Compound; Symmetry; Functional; Remark; Magnetic moment per formula unit [μB]
As2CrRu; Pmc21; v2-sregTM; another spin order may be lower; 2.57
AgCa2N; Cmcm; r2SCAN meta-GGA; -; 0.00
Cs2RbCu2F7; I4/mmm; r2SCAN meta-GGA; -; 0.00
CoSi2 (cobalt disilicide); I41/acd; r2SCAN meta-GGA; -; 0.00
GdPt3; Pm-3m; DFT (PBE); other calculations of this phase find no net moment; 7.04
At6Fr2GdK; Fm-3m; r²SCAN+rVV10; -; 7.0
Br4Cl2Cs2KMo; I4/mmm; DFT-LDA; another spin order may be lower; 3.0
HfNb3S2; Pmma; r2SCAN meta-GGA; -; 0.00
FeRu; Pm-3m; r2SCAN meta-GGA; -; 0.00
Tl4TiO4; Pnma; r²SCAN+rVV10; -; 0.00
B1 chromium nitride; -; revPBE; in its own antiferromagnetic order; 0.00
CoK2S4Ti; Fddd; r²SCAN+rVV10; -; 0.00